crystal	method	remark	result	experiment
HfGeTe₄(010) grown on Ag₂O₃(110)	r²SCAN+rVV10 with HSE06 band edges	-	VBO (film − the substrate) 1.62 eV; CBO (film − the substrate) 0.572 eV	-
BiOF(001) grown on Cs₂PtCl₆(100)	r²SCAN+rVV10 with HSE06 band edges	-	VBO (film − the substrate) -1.14 eV	-
La₄Ti₃O₁₂(101̄4) grown on BeTe(100)	r²SCAN+rVV10 with HSE06 band edges	-	VBO (film − the substrate) -3.67 eV; CBO (film − the substrate) -1.56 eV	-
TaVO₅(100) grown on K₃As(101̄0)	r²SCAN+rVV10 with HSE06 band edges	-	VBO (film − the substrate) -2.88 eV; CBO (film − the substrate) -0.112 eV	-
MgSiAs₂(100) grown on MgGeP₂(100), coincidence cell 2	r²SCAN+rVV10 with dielectric-dependent hybrid r²SCAN band edges	not checked against measurements	VBO (film − the substrate) 0.30 eV; CBO (film − the substrate) 0.01 eV	-
HgCdTe₂(100) [zincblende (110)] grown on Mg₂SiO₄(010)	r²SCAN+rVV10 with HSE06 band edges	-	VBO (film − the substrate) 2.59 eV; CBO (film − the substrate) -3.76 eV	-
LiCl(100) grown on CdTe(110)	r²SCAN+rVV10 with HSE06 band edges	-	VBO (film − the substrate) -2.72 eV; CBO (film − the substrate) 3.88 eV	-
I-42d AgAlSe2(110) on I-42d CdGeAs2(110), fit 3	r²SCAN+rVV10 with HSE06 band edges	this method missed its lab check	VBO (film − the substrate) -1.12 eV; CBO (film − the substrate) 0.74 eV	-
MgO(100) grown on SrHfO₃(010)	r²SCAN+rVV10 with HSE06 band edges	-	VBO (film − the substrate) 0.174 eV; CBO (film − the substrate) 1.12 eV	-
Li₂S(111) grown on HfS₂(0001)	r²SCAN+rVV10 with HSE06 band edges	-	VBO (film − the substrate) 0.839 eV; CBO (film − the substrate) 3.32 eV	-
Ba₄Sb₂O(001) grown on Bi₂GeO₅(100)	r²SCAN+rVV10 with HSE06 band edges	-	VBO (film − the substrate) 2.21 eV; CBO (film − the substrate) -0.369 eV	-
Nd₂O₂Te(103) grown on InP(110)	r²SCAN+rVV10 with HSE06 band edges	4f levels left out	VBO (film − the substrate) 0.236 eV; CBO (film − the substrate) 1.03 eV	-
Pnma LaInO3(100) on Amm2 BaTiO3(010)	r²SCAN+rVV10 with HSE06 band edges	-	VBO (film − the substrate) -0.0404 eV; CBO (film − the substrate) 0.794 eV	-
CdZnTe₂(100) [zincblende (110)] grown on trigonal Si₃N₄(101̄0)	r²SCAN+rVV10 with HSE06 band edges	-	VBO (film − the substrate) 0.954 eV; CBO (film − the substrate) -3.66 eV	-
SrHCl(001) grown on Ba₂NF(101̄4)	r²SCAN+rVV10 with HSE06 band edges	-	VBO (film − the substrate) -3.98 eV; CBO (film − the substrate) -0.774 eV	-
R-3m LaCuO2(11-20) on R-3c GaF3(11-20)	r²SCAN+rVV10 with HSE06 band edges	-	VBO (film − the substrate) 5.59 eV; CBO (film − the substrate) 1.65 eV	-
RbCl(100) grown on monoclinic ZrO₂(111̄)	r²SCAN+rVV10 with HSE06 band edges	-	VBO (film − the substrate) -0.207 eV; CBO (film − the substrate) 0.884 eV	-
ZnTe(110) grown on Na₂Te(110)	r²SCAN+rVV10 with HSE06 band edges	-	VBO (film − the substrate) 0.867 eV; CBO (film − the substrate) 0.181 eV	-
YN(100) grown on SnTe(100)	r²SCAN+rVV10 with HSE06 band edges	-	VBO (film − the substrate) -1.44 eV; CBO (film − the substrate) -0.629 eV	-
HfS₂(0001) grown on KErTe₂(101̄4)	r²SCAN+rVV10 with HSE06 band edges	4f levels left out	VBO (film − the substrate) -1.90 eV; CBO (film − the substrate) -1.70 eV	-
Amm2 SrNb6O16(010) on Fm-3m MgSe(100)	r²SCAN+rVV10 with HSE06 band edges	-	VBO (film − the substrate) -2.97 eV; CBO (film − the substrate) -2.37 eV	-
F-43m CdS(100) on I-4 Cu2ZnSnSe4(100)	r²SCAN+rVV10 with HSE06 band edges	-	VBO (film − the substrate) -1.21 eV; CBO (film − the substrate) 0.132 eV	the interface of CdS with Cu2ZnSnSe4: conduction band offset 0.6 eV (CdS's edge is the higher, spike type, approximate, interdiffused interface, depends on CdS deposition, depth-resolved UV photoemission)
Bi₂Te₂Se(0001) grown on Ge₄As₂Te₇(0001)	r²SCAN+rVV10 with HSE06 band edges	-	VBO (film − the substrate) -0.823 eV	-
P-4m2 AlInAs2(112) [zincblende (110)] on I-42d ZnGeAs2(110), fit 2	r²SCAN+rVV10 with dielectric-dependent hybrid r²SCAN band edges	not checked against measurements	VBO (film − the substrate) -0.28 eV; CBO (film − the substrate) 0.33 eV	-
ZnGeN₂(010) grown on t-HfO₂(100)	r²SCAN+rVV10 with HSE06 band edges	-	VBO (film − the substrate) 1.72 eV; CBO (film − the substrate) -1.32 eV	-
polar orthorhombic ZrO₂(100) grown on ZnAl₂S₄(100)	r²SCAN+rVV10 with HSE06 band edges	-	VBO (film − the substrate) -2.06 eV; CBO (film − the substrate) 0.03 eV	-
I41/amd ScPO4(110) on Cmc21 Zn2PN3(100)	r²SCAN+rVV10 with HSE06 band edges	-	VBO (film − the substrate) -3.95 eV; CBO (film − the substrate) -1.45 eV	-
P-3m1 Pr2O2S(0001) on Cmce LaOS(110)	r²SCAN+rVV10 with HSE06 band edges	4f levels left out	VBO (film − the substrate) -0.87 eV; CBO (film − the substrate) 0.50 eV	-
monoclinic Al₂O₃(100) grown on AlInN₂(100) [wurtzite (11-20)]	r²SCAN+rVV10 with HSE06 band edges	-	VBO (film − the substrate) -2.17 eV; CBO (film − the substrate) 1.95 eV	-
AgScSe₂(101̄0) grown on CaF₂(111)	r²SCAN+rVV10 with HSE06 band edges	-	VBO (film − the substrate) 5.31 eV; CBO (film − the substrate) -2.83 eV	-
NaAlF₄(010) grown on WO₃(001)	r²SCAN+rVV10 with HSE06 band edges	-	VBO (film − the substrate) -0.730 eV; CBO (film − the substrate) 6.90 eV	-
P-31m CdAs2O6(10-11) on P-3m1 HfS2(0001)	r²SCAN+rVV10 with HSE06 band edges	-	VBO (film − the substrate) -2.25 eV; CBO (film − the substrate) 0.12 eV	-